Computed values

Crystal & Symmetry & System & Theory & Seebeck coefficient at 300 K (doping 1e+18 per cm³) [μV/K] & Seebeck coefficient at 300 K (doping 1e+19 per cm³) [μV/K] & Seebeck coefficient at 300 K (doping 1e+20 per cm³) [μV/K] & Seebeck coefficient at 300 K (doping 1e+21 per cm³) [μV/K] \\
\hline
wolframite-type MgMoO$_{4}$ & - & holes & HSE06+SOC & 742 & 544 & 346 & 154 \\
Al1 Se3 Si1 & P$\bar{3}$1m, #162 & holes & r²SCAN+SOC & 677 & 478 & 281 & 89 \\